PdPtZn6 in #123 by r2SCAN meta-GGA → Fermi-level density of states 0.27 per eV per atom
YZrSi2 in #38 by r2SCAN meta-GGA → wavelength at the reflectance minimum 560 nm, minimum reflectance of the dip 43 %
Ti2O3(0001) (R-3c) grown on WSi2(110) (I4/mmm) by r²SCAN+rVV10 → W_sep 2.02 J m⁻², shortest interatomic distance across the interface 2.53 Å, contact potential difference -0.71 eV
NiPt2Sn8 in #2 by r2SCAN meta-GGA → minimum Ni–Sn interatomic distance 2.51 Å, minimum Pt–Sn interatomic distance 2.69 Å